DFT results

When PbCo2Fe (space group #225) is calculated with SCAN, the magnetic moment is 6.0 μB/formula unit.

When ZnRh5CsP2 (space group #123) is calculated with r²SCAN, the magnetic moment is 0.00 μB/formula unit.

When hexagonal CoMnSi is calculated with GGA-PBE, the magnetic moment is 0.00 μB/formula unit.

We ran r²SCAN on Ni2CaGeSi (space group #107) and found that its magnetic moment is 0.00 μB/formula unit.

We ran r²SCAN+rVV10 on skutterudite Pt4BaGe12 and found that its magnetic moment is 0.00 μB/formula unit.

We ran r²SCAN on FeB2SnO6 (space group #2) (remark: other calculations of this phase find no net moment) and found that its magnetic moment is 4.0 μB/formula unit.

We ran r²SCAN+rVV10 on AlInN2 (space group #33) and found that its magnetic moment is 0.00 μB/formula unit.

When NiScP (space group #187) is calculated with r²SCAN, the magnetic moment is 0.00 μB/formula unit.